Simulation summary

At the DFT-r2SCAN level, Ti3Nb2In (P4/mmm) (remark: The state that began with all its spins parallel has lost its moments, and lies 37 meV per spin above this order in r2SCAN, which is far less than parallel spins do in the model. So its spins don't follow the model, and none of these values can be relied on) shows a Neel temperature of 644 K, a T_ord (mean field) of 917 K, a Weiss temperature of -328 K, a magnon energy bandwidth of 415 meV and a highest magnon speed of 89 km/s. According to r2SCAN+rVV10, monoclinic InGaCl₃ (P2₁/c) has a volume of 28.9 Å³/atom. At the G0W0 with the Bethe-Salpeter equation (from r2SCAN) level, TiSn3O8 (P2) shows a computed optical bandgap at the G0W0/BSE level of 4.15 eV, a lowest zero-momentum exciton energy E_X (G0W0/BSE) of 4.21 eV and a computed excitonic binding energy entering the optical bandgap of 0.46 eV. According to DFT-r2SCAN, cubic CrPtZn₂ (Fm3̄m) has a reflection dip wavelength λ_dip of 500 nm and a reflectivity at the bottom of the spectral dip of 47 %. According to DFT-PBEsol, tetragonal AlInO₂ (I4mm) (+2% uniaxial strain along [110]) (remark: without LO-TO splitting) has a highest Γ-point phonon frequency of 605 cm⁻¹. At the DFT-r2SCAN level, Nb2Ni3 (Immm) (on the lattice of Nb2Pt3) shows a lowest q = 0 optical phonon frequency ν_opt (minus sign if imaginary) of 62.67 cm⁻¹. At the DFT-PBEsol level, the (001) face of tetragonal MgS (P4₂/mnm) (10.2 Å film) shows a surface energy of 0.67 J/m2. At the r2SCAN+U level, AgV4O10 (P1) shows a bulk modulus of 69 GPa. At the r2SCAN+U shifted to the HSE06 gap level, SrTiVO5 (C2/c) shows a refractive index nearly perpendicular to (100) at a wavelength of 589 nm of 2.23, a n_b(589 nm) of 2.37 and a refractive index (589 nm, 8° from c) of 2.43. At the DFT-HSE06 level, C substituting for Si in Al₂₅Si₁₂.₅O₆₂.₅ glass (remark: this method failed its lab check; a learned potential made the glass; HSE06 spreads holes too much in silica) shows a standard deviation of the (0/-1) charge transition level above the VBM across sites of 0.34 eV, a standard deviation of the (-1/-2) charge transition level above the VBM across sites of 0.69 eV and a standard deviation of the (0/-2) charge transition level above the VBM across sites of 0.33 eV. According to DFT-HSE06, rhombohedral Ca₆W₂N₆O (R3̄) (at 3 GPa) has a lowest photon energy hν with α ≥ 10 μm⁻¹ of 2.497 eV, a reflectivity at 589 nm of 21.88 %, a refractive index at 589 nm of 2.758, a k at 589 nm of 0.000, a refractive index at 193 nm of 2.288 and a k at 193 nm of 1.450. According to DFT-r2SCAN, Cu3Au-type TaIr₃ has a superconducting critical temperature T_c at μ* = 0.10 of 0.00 K and a superconducting critical temperature T_c at μ* = 0.16 of 0.00 K. According to DFT-r2SCAN, tetragonal AgCuIn₂Se₄ (I4̄) has a cell length a of 5.945 angstrom, a lattice parameter c of 11.88 angstrom, a calculated density of 5.669 g/cm^3, an average nearest-neighbor distance ⟨d_NN⟩ of 2.502 angstrom, a shortest Ag–neighbor distance in the first coordination shell of 2.641 angstrom and a maximum distance from Ag to its first-shell neighbors of 2.641 angstrom. According to r2SCAN+rVV10, F-43m BAs(110) on R-3c Al2O3(01-12) has a W_sep of 1.12 J/m2, a shortest interfacial contact distance of 1.50 angstrom and an interface dipole of 1.91 eV. At the DFT-r2SCAN level, triclinic RbNbO₃ (P1̄) (at 300 K) shows a median speed of heat-carrying phonons along the lowest-κ direction of 0.98 km/s and a median lifetime of heat-carrying phonons along the direction of lowest thermal conductivity of 1.3 ps. According to r2SCAN+U, cubic Mn₇FeO₁₀Cl₃ (Fm3̄m) has a valence-band effective DOS at 300 K of 1.1e+21 per cm³, an energy separation to the next valence band of the same spin of 0.00 eV and an absolute energy difference between the majority- and minority-spin VBMs of 0.44 eV. According to r2SCAN + SOC, orthorhombic Mn₅Co₆Ga (Cmmm) has a net spin magnetization of 1.70 T. At the DFT-r2SCAN level, cubic Ga₃Bi (Pm3̄m) shows an absorption cross section per unit volume of a small sphere in water from 400 to 700 nm of 6.5 μm²/μm³ and an absorption cross section per unit volume of a small sphere in water from 700 to 1350 nm of 0.98 μm²/μm³. According to DFT-HSE06, orthorhombic K₃PtO₂ (Pnnm) has a computed min. direct gap of 1.76 eV. According to DFT-r2SCAN, tetragonal Hf₃In₄ (P4/mbm) has a volume of 23.2 Å³/atom. According to DFT-PBEsol, orthorhombic Pd₃Au (Pmm2) (remark: doubtful) has a ⟨v_F⟩ of 2.223 10⁵ m/s. At the DFT-r2SCAN level, monoclinic Hg₂P₃Cl (C2/c) shows a pressure coefficient of the band gap dE_g/dP of -6.6 meV/GPa, a computed V(dE_g/dV) of 0.35 eV, a computed direct band gap deformation potential ∂E_g,dir/∂ln V of -1.84 eV and a bulk modulus (K) of 53.4 GPa. At the DFT-r2SCAN level, orthorhombic CsTm₂Cu₃Se₅ (Cmcm) shows a calculated density of 6.87 g/cm^3. At the DFT-r2SCAN level, monoclinic BaPtSi (P2₁/c) shows a computed band gap with SOC of 0.00 eV.